Al4Pt2W2Nb (C222, #21) by PBEsol+DMFT => largest lasting moment of a d shell in the paramagnet 0.164 μB, largest instantaneous moment of a d shell 1.755 μB, mass enhancement of the quasiparticles 1.034
CoTi4Zr (P4/mmm, #123) by PBEsol+DMFT => largest lasting moment of a d shell in the paramagnet 0.278 μB, largest instantaneous moment of a d shell 1.664 μB, mass enhancement of the quasiparticles 1.229
Sr2CoTcO6 (I4/m), (100) surface, 5.5 Å film by PBEsol+DMFT (remark: not the ground state) => largest lasting moment of a d shell in the paramagnet 2.782 μB, largest instantaneous moment of a d shell 2.835 μB
D03 Fe3Ge by PBEsol+DMFT => largest lasting moment of a d shell in the paramagnet 2.410 μB, largest instantaneous moment of a d shell 2.650 μB
Y2Co6Al3B (P-6m2), on the lattice of Y2Ir6Al3B by PBEsol+DMFT => largest lasting moment of a d shell in the paramagnet 0.383 μB, largest instantaneous moment of a d shell 1.477 μB, mass enhancement of the quasiparticles 1.689
NiCo (P-3m1, #164) by PBEsol+DMFT => largest lasting moment of a d shell in the paramagnet 0.796 μB, largest instantaneous moment of a d shell 1.624 μB, mass enhancement of the quasiparticles 2.189
FePrGe3 (I4mm, #107) by PBEsol+DMFT => largest lasting moment of a d shell in the paramagnet 0.187 μB, largest instantaneous moment of a d shell 1.685 μB, mass enhancement of the quasiparticles 1.236
V4GaIn3O16 (C2, #5) by PBEsol+DMFT => largest lasting moment of a d shell in the paramagnet 0.000 μB, largest instantaneous moment of a d shell 1.454 μB
AlMn4W (F-43m, #216) by PBEsol+DMFT => largest lasting moment of a d shell in the paramagnet 0.601 μB, largest instantaneous moment of a d shell 2.037 μB, mass enhancement of the quasiparticles 1.635
FeTa4P (P4/mcc, #124) by PBEsol+DMFT => largest lasting moment of a d shell in the paramagnet 0.200 μB, largest instantaneous moment of a d shell 1.731 μB, mass enhancement of the quasiparticles 1.080
NdCo2As2 (I4/mmm), (101) surface, 7.4 Å film by PBEsol+DMFT => largest lasting moment of a d shell in the paramagnet 0.264 μB, largest instantaneous moment of a d shell 1.421 μB, mass enhancement of the quasiparticles 1.353
SnGaCr2V2C2 (P3m1, #156), superlattice period 1 + 1 by PBEsol+DMFT => largest lasting moment of a d shell in the paramagnet 0.599 μB, largest instantaneous moment of a d shell 2.015 μB, mass enhancement of the quasiparticles 1.382
MnBO3 (R-3c), on the lattice of YbBO3 by PBEsol+DMFT => largest lasting moment of a d shell in the paramagnet 4.051 μB, largest instantaneous moment of a d shell 4.118 μB
antifluorite CoLi6O4 by PBEsol+DMFT => largest lasting moment of a d shell in the paramagnet 2.848 μB, largest instantaneous moment of a d shell 2.875 μB
Fe5B2Ga (I4/mcm, #140), fixed Fe5B2Si cell by PBEsol+DMFT => largest lasting moment of a d shell in the paramagnet 0.957 μB, largest instantaneous moment of a d shell 1.936 μB, mass enhancement of the quasiparticles 2.274
TiFeCoSn (F-43m), (110) surface, 4.2 Å film by PBEsol+DMFT => largest lasting moment of a d shell in the paramagnet 1.104 μB, largest instantaneous moment of a d shell 2.052 μB, mass enhancement of the quasiparticles 1.988
Ti2HfSiC4 (P3m1, #156) by PBEsol+DMFT => largest lasting moment of a d shell in the paramagnet 0.042 μB, largest instantaneous moment of a d shell 1.477 μB
ordered VS0.5Se1.5 (Pmn2_1, #31), under biaxial strain of +3% in the (001) plane by PBEsol+DMFT => largest lasting moment of a d shell in the paramagnet 0.908 μB, largest instantaneous moment of a d shell 1.973 μB, mass enhancement of the quasiparticles 1.883
PdCu2Ti (P4/mmm, #123) by PBEsol+DMFT => largest lasting moment of a d shell in the paramagnet 0.791 μB, largest instantaneous moment of a d shell 1.756 μB, mass enhancement of the quasiparticles 1.494
V3AgS6 (R-3), (11-20) surface, 5.5 Å film by PBEsol+DMFT => largest lasting moment of a d shell in the paramagnet 0.409 μB, largest instantaneous moment of a d shell 1.829 μB
CoNb (Pm-3m), on the lattice of CoV by PBEsol+DMFT => largest lasting moment of a d shell in the paramagnet 0.454 μB, largest instantaneous moment of a d shell 1.733 μB, mass enhancement of the quasiparticles 1.540
InPt6Cr (P4/mmm, #123), point defect Sn_In, sublattice concentration 1/4 by PBEsol+DMFT => largest lasting moment of a d shell in the paramagnet 3.521 μB, largest instantaneous moment of a d shell 3.767 μB
MoHfSi (P-62m, #189) by PBEsol+DMFT => largest lasting moment of a d shell in the paramagnet 0.241 μB, largest instantaneous moment of a d shell 1.757 μB, mass enhancement of the quasiparticles 1.135
TiYN2 (R-3m, #166) by PBEsol+DMFT => largest lasting moment of a d shell in the paramagnet 0.095 μB, largest instantaneous moment of a d shell 1.369 μB, mass enhancement of the quasiparticles 1.135